Task: estimate the r²SCAN result for SrLaRu2O6 in Pmn21.
Answer: μ_0M_s 0.28 T and Fermi-level spin polarization -100 %

Task: estimate the DFT-LDA result for monoclinic Ta2NiRh in P2/m (4 + 4 superlattice) (remark: doubtful: it includes the strain energy of another functional's geometry).
Answer: formation energy from the elements -0.29 eV atom⁻¹

Q: What does GGA-PBEsol give for tetragonal BaSr4Zn in P4/mmm?
A: The N(E) within ~0.2 eV of E_F is 1.269 states/eV per atom, the Hill shear modulus is 8.27 GPa, the Young's modulus E in the Hill approximation is 20.75 GPa, the single-crystal elastic constant C11 is 33.50 GPa, the single-crystal elastic constant C12 is 1.30 GPa and the single-crystal elastic constant C13 is 9.89 GPa.

Q: What does r²SCAN give for orthorhombic HoMoB4 in Pbam (remark: 4f levels left out)?
A: The hydrostatic pressure coefficient of the energy gap is -4.8 meV/GPa, the calculated dE_g/d ln V is 1.09 eV, the calculated change in the smallest direct energy gap per unit volumetric strain is 0.71 eV and the bulk modulus B is 225 GPa.

Task: estimate the r2SCAN+rVV10 result for C5H7Cl3N2O in P21/c.
Answer: electric field gradient V_zz at O -13.2 ×10²¹ V/m², asymmetry parameter of the electric field gradient at O 0.87, O quadrupolar coupling constant C_Q (absolute value) 8.16 MHz and highest O NQR frequency 2.21 MHz

Q: What does r2SCAN+U give for orthorhombic BaNiF5 in P212121 (at 300 K)?
A: The lattice thermal conductivity is 1.6 W/(m K), the isotopically pure lattice thermal conductivity is 1.6 W/(m K), the lattice thermal conductivity of a polycrystal with 100 nm grains is 1.3 W/(m K), the lattice thermal diffusivity α_L is 0.60 mm²/s, the heat capacity at constant volume (C_v) is 2.59 MJ/(m³ K) and the anharmonic phonon line width in % of frequency (heat-capacity-weighted average) is 2.9.

Q: What does r2SCAN+U give for Fe11Ti5O24 in P1?
A: The μ_0M_s is 0.56 T.

Q: What does r²SCAN give for monoclinic La3Pd4Zn4 in C2/m?
A: The D(E_F) is 0.60 per eV per atom.